At the r2SCAN level, oxygen-site fluorine in Si2N2O (Cmc2_1) shows a (+1/-1) thermodynamic transition level above the valence band edge of 3.17 eV.
At the r2SCAN+rVV10 level, Mg2TeS (R3m) (at 300 K) shows a wavenumber below which modes carry 50% of the heat in a polycrystal with 100 nm grains of 66 cm^-1 and a wavenumber below which modes carry 90% of the heat in a polycrystal with 100 nm grains of 150 cm^-1.
According to r2SCAN+rVV10, SiO2-B2O3-Li2O glass (molar ratio 88.3:6.1:5.6) (remark: a learned potential made the glass) has a harmonic c_V at 100 K of 0.280 kJ/(kg K), a harmonic c_V at 150 K of 0.438 kJ/(kg K), a harmonic c_V at 200 K of 0.571 kJ/(kg K), a harmonic c_V at 250 K of 0.684 kJ/(kg K), a harmonic c_V at 300 K of 0.779 kJ/(kg K) and a harmonic c_V at 400 K of 0.926 kJ/(kg K).
At the r2SCAN and r2SCAN+rVV10 level, Tl2GeS3 (P-1) shows an optical permittivity ε_opt of 6.85, a vibrational part of the static dielectric constant of 13.4, a real part of the refractive index of 2.62, a birefringence δ of 0.260, a sub-bandgap reflectance of 0.200 and an α_e of 25.0 Å³ per formula unit.
At the r2SCAN level, NbSbO4 (Pnna) shows a shear modulus G of 33.3 GPa, a Young's modulus of elasticity of 88.6 GPa, a Poisson's ratio of 0.33, a theoretical density of 5.58 g cm⁻³, a K of 85.0 GPa and an elastic anisotropy index Aᵁ of 3.3. Experimentally, NbSbO4 (stibiocolumbite, Pna21) has a density of 5.68 g/cm³ (calculated from unit cell, X-ray).
At the HSE06 level, Lu(CH3ON)2(HCO2)3 (C2) shows an optical permittivity ε_opt of 2.51, a real part of the refractive index of 1.59, a birefringence δ of 0.043, a sub-bandgap reflectance of 0.051 and an α_e of 19.2 Å³ per formula unit.
At the r2SCAN shifted to the HSE06 gap level, Na2OsF6 (P-31m) shows a refractive index n (λ → ∞) of 1.52, an optical permittivity ε_opt of 2.31, a 589 nm refractive index of 1.54, a long-wavelength birefringence of 0.014, a refractive-index anisotropy at 589 nm of 0.020 and a direct optical absorption onset E_onset at 1 μm⁻¹ of 3.85 eV.
At the rigid-ion Morse (force field) level, TiSn3O8 (Immm) (-2% biaxial strain in the (001) plane) shows a V/N of 11.2 Å³/atom.